We ran DFT-r2SCAN on CaZn2Ga4 (space group C2/m, No. 12) and found that its unit cell volume is 258.6 Å³ and its number of formula units Z is 2. We ran r2SCAN+rVV10 on AlRuSbS2 (space group Pca21, No. 29) and found that its volume of the unit cell (20 atoms) is 370.6 Å³. When BaLa2O4 (space group Fd-3m) is calculated with DFT-r2SCAN, the volume of the conventional unit cell (56 atoms) is 1154 Å³. When Mn3Hg13S4 (space group C2/m, No. 12) is calculated with r2SCAN+rVV10, the cell volume V is 898.0 Å³ and the number of formula units Z is 2.